Crystal, Space group, Case, Method, Remark, Result
VMo5Al2, P-4m2, -, r²SCAN, -, "plasma frequency 3.19 eV; RMS Fermi velocity 4.41 ×10⁵ m/s; resistivity–mean free path product (ρλ) 22.0 ×10⁻¹⁶ Ω m²; lowest Drude plasma frequency 3.11 eV; ωp,max 3.22 eV; best-axis ρλ 21.5 ×10⁻¹⁶ Ω m²"
antifluorite Li2Te, -, -, HSE06 with spin-orbit coupling, -, "ΔEg (smallest vertical gap minus band gap, HSE06 with SOC) 0.87 eV; spin–orbit lowering of the HSE06 gap Eg 0.29 eV"
Ti2Mo4Sn3C3, C2/c, -, r²SCAN, -, maximum ρλ over the transport axes 23.6 ×10⁻¹⁶ Ω m²
Rb3Cr(OH)6(10-14) slab, R-3c, "outermost layer H, subsurface Rb0.5OH2 (out of RbO2H2), Rb0.5O (out of RbO2H2), O and RbCr, from the bulk band edges", r2SCAN+U, -, VBM depth below vacuum 3.57 eV
Rb2NpF8, I4/mmm, -, r²SCAN, -, compression modulus 18 GPa
Lu4Al2O9, P21/c, -, r²SCAN, -, E_above_hull 42 meV atom⁻¹; atomization energy per atom 6.99 eV atom⁻¹; D_calc 7.76 g/cm3
MgZnO2, Pna2_1, -, a fit to the RPA's screening (on r2SCAN's bands), -, range-separation parameter 1.36 Å⁻¹
V4CrAl, C2/m, -, r²SCAN, -, EFG Vzz (Cr) 1.96 ×10²¹ V/m²; electric field gradient asymmetry η at the chromium nucleus 0.65; absolute value of the nuclear quadrupole coupling constant of chromium 7.10 MHz; highest nuclear quadrupole resonance frequency of chromium 3.80 MHz; EFG Vzz (Al) 0.30 ×10²¹ V/m²; electric field gradient asymmetry η at the aluminum nucleus 0.68
VO(001) slab, P4/nmm, t_film = 4.5 Å, mBEEF, doubtful, work function Φ 3.46 eV
Cr5Te8, P-3m1, -, r2SCAN+rVV10, -, formation energy -0.43 eV atom⁻¹
SnGe2SiO8, Cmmm, uniaxial strain ε = -0.8% along [010], r²SCAN, -, "hole effective mass (harmonic mean over directions) 1.397 m_e; E(ε) − E(0) 0.969 meV atom⁻¹; uniaxial stress (+ tensile, − compressive) -3.781 GPa"
MnAgAu2, Fm-3m, -, r²SCAN, -, Re(ε) at 633 nm -12; imaginary part of the dielectric constant at a wavelength of 633 nm 15
Pb2HgCrO6, P-1, "(010) surface, ending in O over O and CrO", r2SCAN+rVV10, -, γ_surf 0.33 J/m²
TaSbO5, P4/n, -, PBEsol, -, theoretical band-gap energy 2.20 eV
MgHfF6, Fm-3m, -, PBEsol, -, compression modulus 79 GPa
ZnNb2Se4, C2/m, -, r²SCAN, -, compression modulus 81 GPa